Simulation summary

| Crystal | Symmetry | System | Theory | Linear specific heat coefficient γ [mJ/(mol K²)] |
|---|---|---|---|---|
| Ti4O | Pm-3m | on the lattice of Zr4O | PBEsol+DMFT | 16.885 |